Simulation summary

Na₂KP₃O₉ [P1̄, triclinic], substitutional N on the O site, site 2i at 0.15 0.87 0.35 by r2SCAN with HSE06 band edges -> photoluminescence linewidth at 300 K for recombination of a conduction-band electron with the defect in charge state 0 0.84 eV
Ca₂NF [Fd3̄m, cubic], F interstitial by r2SCAN with HSE06 band edges -> photoluminescence linewidth at 300 K for recombination of a conduction-band electron with the defect in charge state 0 0.47 eV